- UCuGa (11-20) surface (space group P63/mmc, No. 194), UCuGa termination above UCuGa: r2SCAN out-of-plane displacement of outer uranium atoms (positive away from the slab centre) -0.03 Å, out-of-plane displacement of outer gallium atoms (positive away from the slab centre) 0.09 Å, out-of-plane displacement of outer copper atoms (positive away from the slab centre) -0.11 Å
- Ba2BiAlS5 (010) surface (space group Cmc21, No. 36), S termination above Bi: r2SCAN+rVV10 out-of-plane displacement of outer sulfur atoms (positive away from the slab centre) -0.10 Å
- CaMoSiO5 (100) surface (space group C2/c, No. 15), O termination above O and CaMoSiO: r2SCAN+U out-of-plane displacement of outer oxygen atoms (positive away from the slab centre) -0.16 Å
- MnTe2S6 (10-1) surface (space group C2/m, No. 12), a half-occupied layer of S termination above a half-occupied layer of Te, a half-occupied layer of S, a half-occupied layer of Mn, a half-occupied layer of S, a half-occupied layer of Te, a half-occupied layer of S and S: r2SCAN+rVV10 out-of-plane displacement of outer sulfur atoms (positive away from the slab centre) 0.00 Å